First-principles data

Calculations on MoZn2O5 (P2_12_12_1, no. 19) with r²SCAN yield a total magnetic moment per atom of 0.00 μ_B/atom.

With r²SCAN, we obtain for AlPd2Te (P4/nmm, no. 129) a total magnetic moment per atom of 0.00 μ_B/atom.

Calculations on Sn7TiZn8Cu16S32 (Cm, no. 8) with r2SCANh yield a total magnetic moment per atom of 0.00 μ_B/atom.

With r2SCAN+U, we obtain for Co3BiO8 (P2_1, no. 4) a total magnetic moment per atom of 0.00 μ_B/atom.

With r2SCAN+U, we obtain for Mn5Zn4Te3O18 (C2/c, no. 15) a total magnetic moment per atom of 0.00 μ_B/atom.

Calculations on PdMn2Cr (Fm-3m, no. 225) (using the CrMn2Ni cell parameters) with PBEsol (remark: doubtful) yield a total magnetic moment per atom of 1.05 μ_B/atom.

Calculations on CuPd5Zr6 (P-1, no. 2) with r²SCAN yield a total magnetic moment per atom of 0.00 μ_B/atom.

Calculations on FeGe2 (I4/mcm, no. 140) (uniaxial [100] strain of +3%) with BEEF-vdW yield a total magnetic moment per atom of 0.45 μ_B/atom.

Calculations on Re2W2CN (P-6m2, no. 187) with r²SCAN yield a total magnetic moment per atom of 0.00 μ_B/atom.

With r²SCAN, we obtain for InPdLiF6 (P4_2nm, no. 102) a total magnetic moment per atom of 0.00 μ_B/atom.

Calculations on C12H11Cl3CoN6 (P-1, no. 2) (under 3 GPa) with HSE06+D3(BJ) yield a total magnetic moment per atom of 0.09 μ_B/atom.

Calculations on IrFeMoGe (F-43m, no. 216) with rev-vdW-DF2 (remark: not the ground state) yield a total magnetic moment per atom of 0.54 μ_B/atom.